Computed values

r²SCAN gives Li3Ra2TaN4 (space group No. 15) a r2SCAN gap without the coupling of 2.68 eV.
r2SCAN+U predicts that the (001) surface of MgMnGe2O6 (space group C2/c) (ending in 2 O over O, from the bulk band edges) has a surface ionization energy of 5.98 eV.
r²SCAN gives HfPd5Al (space group No. 123) a states at Fermi level with spin-orbit coupling of 0.18 per eV per atom.
r²SCAN gives Sr2Pt4ZnGa3 (space group P-4m2) a quadrupole coupling size (Zn) of 7.81 MHz and a highest NQR line (Zn) of 2.34 MHz.
r²SCAN predicts that Sr4SnAs (space group Cmcm) has a lowest optical phonon at the zone centre (negative if imaginary) of -33.01 cm⁻¹.
r²SCAN predicts that La3ZnGe3 (space group No. 44) has a volume of 25.5 Å³/atom.
phonons at Γ and the response to a field (r2SCAN+rVV10) predicts that Cs2KSb (space group No. 194) (temperature: 600, bands: hse06, carriers: holes, doping: 19) has a static permittivity, as AMSET was given it of 9.9 and a polar phonon's effective energy of 12 meV.
r²SCAN predicts that Mg3MnO4 (space group No. 166) has a gain of a spin spiral over the lowest collinear order of 2.2 meV per magnetic atom, a twist of the spin spiral of 400 ° per nm, a period of the spin spiral of 9 Å and an angle from collinear of the spiral's nearest spins that turn of 60 °.